Simulation summary

At the r2SCAN meta-GGA level, TmCoGe (space group Pnma) shows a conventional cell volume of 203.8 Å³, a number of atoms in the cell of 12 and a volume per atom of 16.98 Å³.

According to r2SCAN meta-GGA, SrAg$_{2}$SnO$_{4}$ (space group P$\bar{1}$) has a conventional cell volume of 261.4 Å³ and a number of formula units Z of 2.

At the PET-OMAD-S (machine-learned potential) level, ZrNi2Si2 (space group I4/mmm) shows a conventional cell volume (10 atoms) of 134.2 Å³ and a volume per atom of 13.42 Å³.

According to DFT (PBEsol), Cd2CoPtN (space group P4/mmm) has a conventional cell volume (5 atoms) of 73.87 Å³.

According to SevenNet-l3i5+D3(BJ) (machine-learned potential), In4NAs2Sb (space group I-4) has a conventional cell volume (Z = 2) of 409.1 Å³.

According to EAM (force field), TaW$_{3}$ (space group P2/m) has a conventional cell volume of 65.17 Å³ and a number of formula units Z of 1.

According to rev-vdW-DF2, LaGeBi (space group Cmcm) has a conventional cell volume of 339.4 Å³ and a number of atoms in the cell of 12.

According to r2SCAN meta-GGA, wurtzite ZnS has a conventional cell volume (4 atoms) of 78.36 Å³ and a volume per atom of 19.59 Å³.

According to SCAN+rVV10, Hf$_{4}$O (space group Pm$\bar{3}$m) has a conventional cell volume of 87.30 Å³ and a number of atoms in the cell of 5.

At the DFT-LDA level, NbRuRhPt (space group Pmmm) shows a conventional cell volume of 56.86 Å³ and a number of formula units Z of 1.

At the r2SCAN meta-GGA level, TiRu$_{3}$Si$_{2}$ (space group P4/mmm) shows a conventional cell volume (6 atoms) of 78.18 Å³.

According to PW91, half-Heusler MgCuBi has a conventional cell volume (12 atoms) of 266.0 Å³ and a volume per atom of 22.17 Å³.

At the DFT (PBEsol) level, Pb3Nb2O8 (space group R-3m) shows a conventional cell volume (hexagonal axes, 39 atoms) of 621.7 Å³.

According to rMS-RPBEl, Ti$_{2}$MoGe$_{2}$ (space group P4/mbm) has a conventional cell volume (10 atoms) of 155.9 Å³.

According to DFT (PBEsol), HfS (space group F$\bar{4}$3m) has a conventional cell volume of 177.0 Å³ and a number of atoms in the cell of 8.

At the PET-OMat-S (machine-learned potential) level, Sc2TaNbO8 (space group P2) shows a conventional cell volume of 144.1 Å³ and a number of atoms in the cell of 12.

According to DFT-LDA, In$_{3}$Al$_{3}$NP$_{5}$ (space group P3m1) has a conventional cell volume (Z = 1) of 248.7 Å³ and a volume per atom of 20.73 Å³.

According to r2SCAN meta-GGA, Cu$_{2}$GeO$_{5}$ (space group C2/c) has a conventional cell volume of 308.8 Å³ and a number of atoms in the cell of 32.

According to r2SCAN+U+rVV10, MnTcO3 (space group R-3) has a conventional cell volume (hexagonal axes, 30 atoms) of 336.0 Å³.

According to MACE-MPA-0+D3(BJ) (machine-learned potential), Ba$_{2}$ZnSn (space group Fm$\bar{3}$m) has a conventional cell volume of 560.3 Å³ and a number of atoms in the cell of 16.

According to PET-OMat-S (machine-learned potential), La$_{4}$NiPdN$_{4}$ (space group Cmmm) has a conventional cell volume of 351.5 Å³ and a number of atoms in the cell of 20.

At the HSE06 hybrid DFT level, Pb3O4 (space group Pbam) shows a conventional cell volume of 244.3 Å³, a number of formula units Z of 2 and a volume per atom of 17.45 Å³.

According to GFN1-xTB (tight binding), SnSiGe (space group Cm) has a conventional cell volume (12 atoms) of 309.2 Å³.

At the r2SCAN meta-GGA level, Ti$_{3}$NiPt$_{3}$Bi$_{4}$ (space group Cm) shows a conventional cell volume (22 atoms) of 485.6 Å³ and a volume per atom of 22.07 Å³.